First-principles data

When MgB2C2 (Pnnm) is calculated with PET-OMAD, quasi-harmonic to first order, at constant pressure (on a structure that the potential relaxed and DFT didn't), the molar heat capacity C_p at 300 K using a machine-learning force field is 65.0 J/(mol K).
Measurements on ZnSiAs2 (I-42d) find a standard entropy of 133.9 J/(mol K). We ran PET-OMat, anharmonic (SCPH), at 300 K, on a structure that the potential relaxed and DFT didn't on chalcopyrite zinc silicon arsenide (ZnSiAs2) (temperature: 300) and found that its MLIP-based SCPH volume V at T = 300 K is 22.42 Å3/atom and its S_vib (300 K, SCPH, MLIP) is 124.0 J/(mol K).
Measurements on V3Ge (Pm-3n) find a standard entropy of 114.4 J/(mol K) (cubic, 298 K). We ran DFT-PBEsol on A15 V3Ge (Pm-3n) and found that its softest optical mode frequency at q = 0 (negative if unstable) is 126.3 1/cm, its direction-averaged CLTE at 300 K is 7.750 ppm/K, its thermodynamic Grüneisen parameter γ_th at 300 K is 1.550, its heat capacity at 300 K under constant pressure is 95.92 J/(mol K) and its entropy S at T = 298.15 K is 109.76 J/(mol K).
When ZrGe (Cmcm) is calculated with PBEsol, quasi-harmonic to first order, at constant pressure, with the electrons' part, if any, the C_p at 300 K (PBEsol) is 48.0 J/(mol K).